Within DFT-r2SCAN, TiTa<sub>2</sub>C<sub>2</sub> (C2/c, no. 15) is found to have an electrons per atom (filled shells, Ti 3d) of 2.8, a band centre from the Fermi level (filled shells, Ti 3d) of -2.70 eV, an electrons per atom (filled shells, Ta 5d) of 3.8, a band centre from the Fermi level (filled shells, Ta 5d) of -3.38 eV, an electrons per atom (filled shells, C 2p) of 3.3 and a band centre from the Fermi level (filled shells, C 2p) of -4.38 eV.
CsLa<sub>2</sub>AgS<sub>4</sub> (Cmcm, no. 63) was studied in r²SCAN+rVV10, where its electrons per atom (filled shells, Cs 5p) equals 6.0, its band centre from the valence band top (filled shells, Cs 5p) equals -7.58 eV, its electrons per atom (filled shells, Ag 4d) equals 9.8, its band centre from the valence band top (filled shells, Ag 4d) equals -3.41 eV, its electrons per atom (filled shells, La 5d) equals 1.8 and its electrons per atom (filled shells, La 4f) equals 0.2.
Sc<sub>2</sub>CoRh<sub>5</sub>B<sub>2</sub> (P4/mbm, no. 127) was studied in DFT-r2SCAN, where its electrons per atom (filled shells, B 2p) equals 2.5 and its band centre from the Fermi level (filled shells, B 2p) equals -4.44 eV.
MnInGaO<sub>4</sub> (Imma, no. 74) was studied in r²SCAN+U, where its electrons per atom (filled shells, Mn 3d) equals 5.2, its band centre from the valence band top (filled shells, Mn 3d) equals -2.70 eV, its electrons per atom (filled shells, In 5s) equals 0.5, its band centre from the valence band top (filled shells, In 5s) equals -6.63 eV, its electrons per atom (filled shells, In 5p) equals 0.7 and its band centre from the valence band top (filled shells, In 5p) equals -5.02 eV.
Within DFT-r2SCAN, HfTaNi<sub>4</sub> (Imma, no. 74) is found to have an electrons per atom (filled shells, Hf 5d) of 3.2, a band centre from the Fermi level (filled shells, Hf 5d) of -2.64 eV, an electrons per atom (filled shells, Ta 5d) of 4.1, a band centre from the Fermi level (filled shells, Ta 5d) of -2.90 eV, an electrons per atom (filled shells, Ni 3d) of 8.8 and a band centre from the Fermi level (filled shells, Ni 3d) of -1.86 eV.
Within DFT-r2SCAN, Sc<sub>5</sub>Co<sub>2</sub>Pt (I4/mcm, no. 140) is found to have an electrons per atom (filled shells, Sc 3d) of 1.8, a band centre from the Fermi level (filled shells, Sc 3d) of -1.82 eV, an electrons per atom (filled shells, Co 3d) of 8.0, a band centre from the Fermi level (filled shells, Co 3d) of -1.88 eV, an electrons per atom (filled shells, Pt 5d) of 9.0 and a band centre from the Fermi level (filled shells, Pt 5d) of -3.91 eV.
K3LaP2S8 (P21/c) was studied in r²SCAN+rVV10, where its electrons per atom (filled shells, S 3p) equals 4.7 and its band centre from the valence band top (filled shells, S 3p) equals -2.04 eV.
C13H16ClN3O2S (P-1) was studied in r²SCAN+rVV10, where its electrons per atom (filled shells, C 2p) equals 2.7, its band centre from the valence band top (filled shells, C 2p) equals -5.27 eV, its electrons per atom (filled shells, H 1s) equals 0.6, its band centre from the valence band top (filled shells, H 1s) equals -6.08 eV, its electrons per atom (filled shells, O 2p) equals 4.9 and its band centre from the valence band top (filled shells, O 2p) equals -3.84 eV.